First-principles data

tetragonal MgBeZn2O4 [I-42m, #121] by PBE0 => calculated lowest direct bandgap 4.683 eV, Hill shear modulus 63.98 GPa, polycrystalline Young's modulus (Hill) 169.0 GPa, C11 211.9 GPa, C12 128.8 GPa, C13 135.4 GPa
LuCuAl [P63/mmc] by HISS+SOC => atomic volume 18.8 A^3/atom
orthorhombic Nb3AlN [Cmcm, #63] by r2SCAN meta-GGA => atomic volume 14.7 A^3/atom
SmZn2 [Imma] by r2SCAN meta-GGA => total e–ph coupling constant 0.70, partial λ of the lowest three phonon branches relative to λ_tot 34 %, T_c (superconducting, no 4f moments) 2.9 K, T_c (anisotropic gap, no 4f moments) 3.1 K, superconducting transition temperature from the McMillan equation without 4f moments 3.2 K, critical temperature T_c from the Allen–Dynes formula with the 4f electrons treated as nonmagnetic 3.3 K
tetragonal K3TaSe4 [I-42m, #121] by DFT (PBEsol) => K_0 16 GPa
BaLa2Ag2In2 [R-3m] by r2SCAN meta-GGA => bare Drude plasma energy 2.23 eV, minimum Drude plasma frequency over polarization directions 2.05 eV, lowest plasmon energy ħω_pl 10.48 eV, −ε_1/ε_2 at 633 nm 0.12, α_s (opaque sample) 47 %, visible light transmittance of a 10 nm film 27 %
orthorhombic Nb14RhIr [Cmmm, #65], 193Ir Mössbauer resonance by r2SCAN meta-GGA => Ir IS vs. Ir metal 1.65 mm/s
orthorhombic LiSr3Cd [Cmcm, #63] by r2SCAN meta-GGA => average Bader charge of Sr 0.93 e, average Bader charge of Cd -3.17 e